Formula; Symmetry; Method; Result
monoclinic titanium diselenide; No. 11; DFT (r2SCAN); unit cell volume (Z = 2) 140.8 Å³
rhombohedral CsLaSTe; No. 160; hybrid DFT (HSE06); cell volume (hexagonal axes, 12 atoms) 452.4 Å³
tetragonal Mg2RbCsP2; No. 99; DFT (r2SCAN); "volume of the conventional unit cell 168.4 Å³; number of formula units Z 1"
LiPtSn; F-43m; MACE-MPA-0 (machine-learned potential); "volume of the unit cell 244.0 Å³; number of atoms in the cell 12"